compound  symmetry  system  method  result
SnF2  P4/nmm  -  r²SCAN with independent particles and HSE06's gap  ε∞ (IPA) 3.06; Abbe number (νd) 16.9; polarization anisotropy of the absorption onset 0.33 eV; photovoltaic efficiency limit for an absorber thickness of 500 nm 0.0 %; optical absorption coefficient α at 589 nm 0.00 per μm
Hg2B5O9Cl·H2O  P1  gap: HSE06, wavelength: 532, thickness: 500  PBEsol with independent particles and HSE06's gap  ε∞ (IPA) 3.44
CaLa2GeCl4  P-3m1  -  r²SCAN+rVV10 with independent particles and G0W0's gap  ε∞ (IPA) 8.10
TcMg2LiN4  Pmn21  -  r²SCAN with independent particles and HSE06's gap  ε∞ (IPA) 5.81; Abbe number (νd) 10.0; polarization anisotropy of the absorption onset 0.00 eV; photovoltaic efficiency limit for an absorber thickness of 500 nm 2.4 %; optical absorption coefficient α at 589 nm 0.00 per μm
Cd2HgBr6  C2/m  -  r²SCAN+rVV10 with independent particles and HSE06's gap  ε∞ (IPA) 4.26; Abbe number (νd) 19.3; polarization anisotropy of the absorption onset 0.16 eV; photovoltaic efficiency limit for an absorber thickness of 500 nm 0.9 %; optical absorption coefficient α at 589 nm 0.00 per μm